{"formula": "orthorhombic silver zinc telluride AgZnTe2", "sg": "Aem2, No. 39", "xc": "PET-OMAD-S (machine-learned potential)", "transverse elastic wave velocity in the polycrystal [km/s]": 1.120, "Debye temperature from elastic constants [K]": 123.4}
{"formula": "Ru4Al5Ge", "sg": "Cmmm", "xc": "PET-OMat-S (machine-learned potential)", "transverse elastic wave velocity in the polycrystal [km/s]": 3.431, "Debye temperature from elastic constants [K]": 474.4}